Crystal & Symmetry & Functional & Result \\
\hline
monoclinic Mo₇Nb₃La₃S₂₃ & C2/m, monoclinic & r²SCAN+rVV10 & volume of the unit cell (144 atoms) 2762 Å³ \\
cubic Cu₇Zn & Fm-3m, cubic & GFN1-xTB (tight binding) & volume of the unit cell (Z = 4) 459.8 Å³ \\
trigonal LaSrLiI₆ & P-31c, trigonal & r2SCAN & volume of the unit cell (18 atoms) 772.7 Å³ \\
tetragonal GeSi₃ & P-4m2, tetragonal & GFN1-xTB (tight binding) & volume of the unit cell 90.22 Å³; number of formula units Z 1 \\
rhombohedral TaBaP₂ & R-3m, rhombohedral & PET-MAD-S 1.6 (machine-learned potential) & volume of the unit cell (hexagonal axes) 268.9 Å³; number of formula units Z 3 \\
MgNiRh4In2 & P4/mmm & r2SCAN & volume of the unit cell (8 atoms) 120.4 Å³ \\
monoclinic C₂₂H₃₄Cu₂I₂O₄S₄ & C2/m, monoclinic & r²SCAN+rVV10 & volume of the unit cell 1357 Å³; number of formula units Z 2 \\
NaSc2NbN4 & Fmm2 & MACE-MPA-0 (machine-learned potential) & volume of the unit cell (32 atoms) 375.4 Å³ \\
alpha-hexacelsian (barium aluminosilicate) & - & HSE06 & volume of the unit cell (13 atoms) 190.8 Å³ \\
cubic BeMn₄ & Pm-3m, cubic & r2SCAN & volume of the unit cell (Z = 1) 73.00 Å³ \\
rhombohedral NbZr₂HfN₄ & R3m, rhombohedral & MACE-MPA-0 (machine-learned potential) & volume of the unit cell (hexagonal axes, 24 atoms) 282.9 Å³ \\
orthorhombic Al₃Ag & Cmmm, orthorhombic & AM05 & volume of the unit cell (8 atoms) 129.8 Å³; volume per atom 16.23 Å³ \\